r2SCAN with HSE06 band edges run on BaSi/Si(100) Schottky junction, with interfacial B (remark: this method failed its lab check) finished: Schottky barrier Φ_n = 0.68 eV, Schottky barrier Φ_p = 0.44 eV
HSE run on Ba2Au3Sn4As (P-4m2) finished: formation energy per atom = -0.58 eV atom⁻¹
Boltzmann equation in PET-MAD, on a structure that the potential relaxed and DFT didn't run on TlCuO (I-4), temperature: 300 finished: MLIP-predicted mean relative line width of the phonon modes at 300 K from the Peierls-Boltzmann equation = 11.72 %
r²SCAN run on RbOH·H2O (P21/c) finished: effective mass of holes at 2° to the c-axis = 4.8 m0, effective hole mass parallel to b = 7.2 m0, hole effective mass at 2° from the normal to the bc plane = 36 m0
PET-OMat-S (machine-learned potential) run on Pt4In (Imma) finished: formation energy per atom = -0.23 eV atom⁻¹
GGA-PBEsol run on Ta3B2(101) (P4/mbm), thickness t = 4.3 Å finished: surface energy γ = 3.89 J/m²
r2SCAN+rVV10 run on C13H22N2O2 (P-1) finished: electron density-of-states effective mass = 4.9 m0, N_C (300 K) = 2.8e+20 cm⁻³, energy distance from the lowest conduction band to the next = 0.32 eV, m_h = 7.8 m0, valence-band density-of-states effective mass = 11 m0, hole effective density of states (Nv) at 300 K = 9.3e+20 cm⁻³
r²SCAN run on La3YO (Pm-3m), same cell size and shape as La3InO finished: electron-phonon coupling strength λ = 0.627, mean free path of electrons at 300 K = 4.316 nm
HSE06 with spin–orbit coupling run on silver orthosilicate (Ag4SiO4) (P42/n), electrons in the conduction band finished: maximum S²σ/τ at 300 K = 3.7 ×10¹⁰ W/(m K² s), maximum S²σ/τ at 600 K = 10 ×10¹⁰ W/(m K² s), maximum S²σ/τ at 900 K = 18 ×10¹⁰ W/(m K² s)
PET-OMat-S (machine-learned potential) run on Ag2CuSn (P4/mmm) finished: G_VRH = 17.92 GPa, VRH Young's modulus = 50.03 GPa, elastic constant C11 = 102.2 GPa, elastic constant C12 = 89.58 GPa, elastic constant C13 = 66.03 GPa, elastic constant C33 = 88.98 GPa
GGA-PBEsol run on BeCd2Se2Te (P3m1) finished: mass density = 5.498 g/cm3, ⟨d_NN⟩ = 2.461 Å, a = 4.184 Å, c lattice constant = 10.35 Å, average nearest-neighbor distance at the 4-coordinate Cd site = 2.637 Å
r²SCAN run on amorphous Cu12Si9W14Zr65 alloy (remark: a learned potential made the glass) finished: ρ = 7.903 g/cm3, average coordination number Z = 12.123, average bond length d_avg = 3.048 Å, formation energy per atom (E_form) = -0.044 eV atom⁻¹